Calculated properties

* CuF (Fm-3m): PET-OMAD-S (machine-learned potential) unit-cell volume (Z = 4) 88.97 Å³
* Na<sub>2</sub>CoO<sub>3</sub> (Cc, #9): r2SCAN unit-cell volume 273.8 Å³, number of formula units Z 4, volume per atom 11.41 Å³
* CdHg3S3Se (R3m): SevenNet-0 (machine-learned potential) unit-cell volume (hexagonal axes, 24 atoms) 667.3 Å³
* ordered Hf<sub>0.2</sub>Ti<sub>0.8</sub>Ni<sub>3</sub> (P4/m, #83): r2SCAN unit-cell volume 232.8 Å³, number of atoms in the cell 20
* Co<sub>2</sub>RuPd (P2<sub>1</sub>/m, #11): PET-OMat-S (machine-learned potential) unit-cell volume (8 atoms) 103.3 Å³, volume per atom 12.91 Å³
* Al4Co (Cmmm): PBEsol unit-cell volume (Z = 2) 146.3 Å³
* Pt<sub>3</sub>SSe<sub>2</sub>Te<sub>3</sub> (P3m1, #156): r2SCAN+rVV10 unit-cell volume 204.6 Å³, number of atoms in the cell 9
* Cs<sub>3</sub>Ag<sub>2</sub>AuCl<sub>6</sub> (C2/m, #12): rev-vdW-DF2 unit-cell volume (Z = 2) 1177 Å³
* Li3AsO4 (Pmn21): BLYP unit-cell volume (Z = 2) 182.2 Å³
* YIn<sub>2</sub>N<sub>3</sub> (P-3m1, #164): PBEsol unit-cell volume 78.75 Å³, number of formula units Z 1
* Li<sub>2</sub>Ba<sub>7</sub>Cd<sub>2</sub>P<sub>12</sub>O<sub>40</sub> (P-1, #2): r2SCAN+rVV10 unit-cell volume (63 atoms) 866.7 Å³
* Sn<sub>2</sub>ZrS<sub>3</sub>Te<sub>3</sub> (P3m1, #156): r2SCAN+rVV10 unit-cell volume (Z = 1) 247.6 Å³
* Ta2HfSi6 (C222): PBE unit-cell volume 273.3 Å³, number of formula units Z 2, volume per atom 15.18 Å³
* ordered InSb<sub>0.75</sub>P<sub>0.25</sub> (P-43m, #215): MACE-MPA-0 (machine-learned potential) unit-cell volume (8 atoms) 268.3 Å³
* CeGa2 (P6/mmm): r2SCAN unit-cell volume (3 atoms) 67.92 Å³
* Ag7NiAl7HfTe16 (P2): HSEsol unit-cell volume 940.5 Å³, number of formula units Z 1